Simulation summary

With PBEsol + SOC, we obtain for Mg2PtSi in P6_3/mmc a plasma frequency of 4.3 eV, a ⟨v_F²⟩^(1/2) of 0.74 ×10⁶ m/s, a density of states at the Fermi level for both spins of 0.22 per eV per atom, an electron–phonon coupling constant λ of 0.27, a λtr of 0.25 and a λtr-weighted median phonon energy of 15 meV. With r2SCAN+rVV10, we obtain for Hf3TiS8 in R-3m an E_hull of 21 meV/atom, a cohesive energy of 5.84 eV per atom, a D_calc of 5.24 g/cm3 and a ΔEf with SOC of -1.711 eV per atom.